{"formula": "orthorhombic KZn4As3", "sg": "Cmcm", "xc": "PET-MAD, harmonic (on a structure that the potential relaxed and DFT didn't)", "upper-to-lower edge frequency ratio of the lowest phonon band gap (machine-learning potential, 1 if no gap)": 1, "zero-point vibrational energy (ZPVE) from a machine-learning interatomic potential [meV/atom]": 23.8, "harmonic lattice entropy at 298 K from ML force field phonons [J/(mol K)]": 324.0, "MLIP harmonic C_V(298 K) [J/(mol K)]": 192.0}
{"formula": "Ca2Ni5Ga", "sg": "P-3m1", "case": "element: Ni", "xc": "PET-OMat, harmonic (on a structure that the potential relaxed and DFT didn't)", "upper-to-lower edge frequency ratio of the lowest phonon band gap (machine-learning potential, 1 if no gap)": 1, "zero-point vibrational energy (ZPVE) from a machine-learning interatomic potential [meV/atom]": 31.5, "harmonic lattice entropy at 298 K from ML force field phonons [J/(mol K)]": 266.4, "MLIP harmonic C_V(298 K) [J/(mol K)]": 187.2, "centroid of the Ni partial VDOS from a machine-learned force field (MLFF) [1/cm]": 179, "rms displacement of Ni along one axis at 298 K from a machine-learned potential [Å]": 0.091}